Simulation summary

Q: What does r²SCAN+rVV10 give for amorphous hafnium aluminum scandium oxynitride (Hf₀.₆Al₀.₂₅Sc₀.₁₅O₀.₇₂N₀.₇₂) (remark: a learned potential made the glass; this method failed its lab check; its conductivities tend to be low)?
A: The κAF at 300 K is 0.795 W/mK and the thermal diffusivity a (T = 300 K) is 0.329 mm²/s.

Q: What does r²SCAN+rVV10 give for a-Ge–Sb–Te–Se (32 at.% Ge, 26 at.% Sb, 28 at.% Te and 14 at.% Se) (remark: a learned potential made the glass; this method failed its lab check; its conductivities tend to be low)?
A: The κAF at 300 K is 0.159 W/mK and the thermal diffusivity a (T = 300 K) is 0.121 mm²/s.

Q: What does r²SCAN+rVV10 give for a-Ga–Ge–As–Se (6 at.% Ga, 14 at.% Ge, 18 at.% As and 62 at.% Se) (remark: a learned potential made the glass; this method failed its lab check; its conductivities tend to be low)?
A: The κAF at 300 K is 0.158 W/mK and the thermal diffusivity a (T = 300 K) is 0.118 mm²/s.

Q: What does r²SCAN+rVV10 give for a-Ti₀.₅₁W₀.₂₂Si₀.₁₅Nb₀.₁₂Ox (remark: a learned potential made the glass; this method failed its lab check; its conductivities tend to be low)?
A: The κAF at 300 K is 0.819 W/mK and the thermal diffusivity a (T = 300 K) is 0.370 mm²/s.

Task: estimate the r²SCAN+rVV10 result for a-Hf₀.₆₆Ba₀.₁₈Al₀.₁₆Ox (remark: a learned potential made the glass; this method failed its lab check; its conductivities tend to be low).
Answer: κAF at 300 K 0.676 W/mK and thermal diffusivity a (T = 300 K) 0.295 mm²/s

Q: What does r²SCAN+rVV10 give for a-In–Ge–As–Se (9 at.% In, 10 at.% Ge, 29 at.% As and 52 at.% Se) (remark: a learned potential made the glass; this method failed its lab check; its conductivities tend to be low)?
A: The κAF at 300 K is 0.154 W/mK and the thermal diffusivity a (T = 300 K) is 0.112 mm²/s.

Task: estimate the r²SCAN+rVV10 result for a-TiZrOx (Ti:Zr = 65:35) (remark: a learned potential made the glass; this method failed its lab check; its conductivities tend to be low).
Answer: κAF at 300 K 1.13 W/mK and thermal diffusivity a (T = 300 K) 0.431 mm²/s

Q: What does r²SCAN+rVV10 give for a-TaGaOx (Ta:Ga = 79:21) (remark: a learned potential made the glass; this method failed its lab check; its conductivities tend to be low)?
A: The κAF at 300 K is 0.665 W/mK and the thermal diffusivity a (T = 300 K) is 0.300 mm²/s.